Simulation summary

r²SCAN predicts that ErNiRh$_{2}$B in P4/mmm (remark: 4f moments left out) has a total spin moment of 0.00 μB/formula unit.

PBE predicts that Lu$_{2}$NCl$_{3}$ in C2/c has a total spin moment of 0.00 μB/formula unit.

r2SCAN+U gives Fe$_{3}$Pu(BO$_{3}$)$_{4}$ in C2 a total spin moment of 0.00 μB/formula unit.

r²SCAN predicts that Tl$_{2}$YPuO$_{6}$ in Fm$\bar{3}$m has a total spin moment of 0.00 μB/formula unit.

PBEsol gives Ag$_{2}$CoGeSe$_{4}$ in Pmn2$_{1}$ (remark: not the ground state) a total spin moment of 2.73 μB/formula unit.

HSE06+D3 predicts that LuBiO$_{4}$ in C2/c has a total spin moment of 0.00 μB/formula unit.

r2SCAN+D4 predicts that Ga2SeS in P-3m1 has a total spin moment of 0.00 μB/formula unit.

HSE06 gives K$_{4}$FeTe$_{3}$ in P1 (remark: the magnetic order is undecided) a total spin moment of 2.0 μB/formula unit.

PBE+U gives FeVO$_{3}$F in Cmc2$_{1}$ a total spin moment of 0.00 μB/formula unit.

r2SCAN+U+rVV10 gives MnNbCl6 in R-3 (remark: the magnetic order is undecided) a total spin moment of 0.00 μB/formula unit.

r²SCAN predicts that BaAg$_{2}$InSn in I4mm has a total spin moment of 0.00 μB/formula unit.

r2SCAN+rVV10 predicts that BCN in Pm has a total spin moment of 0.00 μB/formula unit.

optB86b-vdW predicts that BaCu6As2 in P4/mmm has a total spin moment of 0.00 μB/formula unit.

r²SCAN gives Ba$_{4}$CuInBi$_{4}$ in Pnma a total spin moment of 0.00 μB/formula unit.

PBEsol gives NiFe in R$\bar{3}$m a total spin moment of 2.97 μB/formula unit.

HSE06 predicts that Ac₃AgSnS₇ in P6₃ has a total spin moment of 0.00 μB/formula unit.